intermetallic Hf2Co2Au (P4/mbm, No. 127) was studied in LDA (remark: doubtful: it includes the strain energy of another functional's geometry), where its ΔEf equals -0.52 eV atom⁻¹. the barium gold tin germanide BaAuSn2Ge (I4mm, No. 107) was studied in r2SCAN, where its ΔEf equals -0.52 eV atom⁻¹. Within r2SCAN, Ta4Fe2N (Fd-3m) is found to have a ΔEf of -0.53 eV atom⁻¹. Within r2SCAN, BaCaMgP2 (P3m1) is found to have a ΔEf of -1.21 eV atom⁻¹. Within r2SCAN, intermetallic Mg3ZnGa12 (P4/mmm, No. 123) is found to have a ΔEf of 0.00 eV atom⁻¹. Within r2SCAN+rVV10, the calcium hafnium bromide CaHfBr6 (P-31m, No. 162) is found to have a ΔEf of -1.80 eV atom⁻¹. Within r2SCANh, Sc(BH4)3 (Fm-3c, No. 226) is found to have a ΔEf of -0.28 eV atom⁻¹. the indium bismuth sulfide InBiS3 (C2/m, No. 12) was studied in r2SCAN+D4 (remark: doubtful: it includes the strain energy of another functional's geometry), where its ΔEf equals -0.58 eV atom⁻¹. the calcium oxide Ca4O3 (R-3m, No. 166) was studied in r2SCAN, where its ΔEf equals -2.67 eV atom⁻¹. Within HSE06, Sc2Pd2LiAu (Amm2) is found to have a ΔEf of -0.82 eV atom⁻¹. Pt8B3C (P4/mmm) was studied in PBEsol, where its ΔEf equals 0.17 eV atom⁻¹. the calcium lead copper oxide CaPbCu4O6 (P21/m, No. 11) ((2,2) superlattice) was studied in SevenNet-l3i5 (machine-learned potential), where its ΔEf equals -1.02 eV atom⁻¹. Rb3Ag2CrBr9 (P-3m1) was studied in r2SCAN+U+rVV10, where its ΔEf equals -1.20 eV atom⁻¹. the calcium nickel antimonide CaNiSb (Pnma, No. 62) was studied in r2SCAN, where its ΔEf equals -0.73 eV atom⁻¹. Experimentally, MgSe (rocksalt, Fm-3m) has a formation enthalpy of -272.3 kJ/mol (298 K). Within r2SCAN, magnesium selenide (MgSe) (I-4, No. 82) (ISPIN = 1) is found to have a ΔEf of -1.27 eV atom⁻¹. intermetallic In5Sn (C2/m, No. 12) was studied in PBEsol, where its ΔEf equals 0.00 eV atom⁻¹. Within BEEF-vdW, Cs2KRbMg2Cd2Sb4 (Fmm2, No. 42) is found to have a ΔEf of -0.48 eV atom⁻¹. Within r2SCAN, intermetallic TiGaSn (P1, No. 1) is found to have a ΔEf of -0.28 eV atom⁻¹. the potassium molybdenum hydride K3MoH8 (I-42m, No. 121) was studied in r2SCAN, where its ΔEf equals -0.26 eV atom⁻¹. Within WC, KRb3Pt2H4 (P-4m2) is found to have a ΔEf of -0.36 eV atom⁻¹. Within r2SCAN+rVV10, Sn4Sb2AsSe (Fmm2, No. 42) is found to have a ΔEf of -0.12 eV atom⁻¹. LaInO3 (P63cm) was studied in r2SCAN, where its ΔEf equals -2.77 eV atom⁻¹. Within r2SCAN, KErP2S7 (P21/c, No. 14) is found to have a ΔEf of -1.05 eV atom⁻¹. Within r2SCAN, the rubidium rhodium fluoride Rb3Rh4F16 (P-4m2, No. 115) is found to have a ΔEf of -2.13 eV atom⁻¹. Within r2SCAN, intermetallic Ca3Ni7Ga2 (R-3m, No. 166) is found to have a ΔEf of -0.28 eV atom⁻¹. the tantalum vanadium nitride Ta5VN6 (P-6, No. 174) was studied in N12, where its ΔEf equals -1.07 eV atom⁻¹. Na3YF7 (Cm) was studied in r2SCAN, where its ΔEf equals -3.19 eV atom⁻¹. Within r2SCAN, Sr6Ge5N2 (Pmmn, No. 59) is found to have a ΔEf of -0.78 eV atom⁻¹. Within r2SCAN, Ca3La6BC2Ge3 (C2/m, No. 12) is found to have a ΔEf of -0.41 eV atom⁻¹. Within r2SCAN+rVV10, the tantalum silicide Ta37Si13 (Cmm2, No. 35) (ISPIN = 1) is found to have a ΔEf of -0.44 eV atom⁻¹. Within r2SCAN+SOC, L12 TiPt3 is found to have a ΔEf of -0.90 eV atom⁻¹. the manganese gallium silicide Mn5Ga2Si (I4/mmm, No. 139) was studied in r2SCAN, where its ΔEf equals -0.21 eV atom⁻¹.